| compound | space group | system | theory | remark | result |
|---|---|---|---|---|---|
| CsLaTe₂ | R3̄m | - | r2SCAN+rVV10 | - | energy above the ground-state hull 0.0 meV per atom; cohesive energy (E_coh) 4.26 eV atom⁻¹; ρ_calc 5.10 g/cm3; DFT+SOC formation energy -1.754 eV atom⁻¹ |
| MgPd₆Ag₅ | Cmmm | - | DFT-HSE06 | doubtful: it includes the strain energy of another functional's geometry | formation energy -0.26 eV atom⁻¹ |
| fluorite-type CoSi₂ | Fm3̄m | biaxially strained by +1% in the (110) plane | SCAN+rVV10 | - | average DOS within approximately ±0.2 eV of the Fermi level 0.326 states/eV per atom; Fermi velocity averaged over the Fermi surface 7.780 10⁵ m/s; E_strained − E_unstrained 2.333 meV per atom; mean biaxial stress (tension positive) 2.763 GPa |
| V₂Ru₄ZnSi | P4/nmm | (2,2) superlattice | DFT-PBEsol | - | R(589 nm) 65.31 %; refractive index at 589 nm 5.814; k at 589 nm 4.539; refractive index at 193 nm 1.136; k at 193 nm 2.330 |
| Y₂ScAg | P4/mmm | - | DFT-r2SCAN | - | site-projected magnetic moment of Y 0.26 Bohr magnetons; site-projected magnetic moment of Sc 0.84 Bohr magnetons |
| Ca₃Pd₂Sn₄ | C2/m | 119Sn Mössbauer parameters | DFT-r2SCAN | - | ⟨δ⟩ relative to CaSnO₃ or SnO₂ 2.01 mm/s |
| Y₁₁Nb₃O₂₄ | P1 | mobile electrons | r2SCAN + SOC | The electrons are so heavy that they may hop rather than move in bands, which the calculation assumes | peak thermoelectric power factor per relaxation time at 300 K 2.2 ×10¹⁰ W/(m K² s); peak thermoelectric power factor per relaxation time at 600 K 1.8 ×10¹⁰ W/(m K² s); peak thermoelectric power factor per relaxation time at 900 K 1.6 ×10¹⁰ W/(m K² s) |
| Ti₂TaWMo₂Co₂ | Pmm2 | (2,2) superlattice | DFT-PBEsol | - | magnetic moment 0.18 Bohr magnetons per atom |